DFT results

r²SCAN predicts that Zn2Ga in I4/mmm has a Zn 3d partial density of states at the Fermi level per eV per Zn atom of 0.007, a Ga 4s partial density of states at the Fermi level per eV per Ga atom of 0.041 and a Ga 4p partial density of states at the Fermi level per eV per Ga atom of 0.39. r²SCAN predicts that monoclinic Au₇In₂SnSb₂ in C2/m, #12 has a Sb 5p partial density of states at the Fermi level per eV per Sb atom of 0.41.